First-principles data

Ni$_7$Ag [Fm$\bar{3}$m] by DFT (r2SCAN) (remark: another spin order may be lower) => total magnetic moment 4.92 μB/formula unit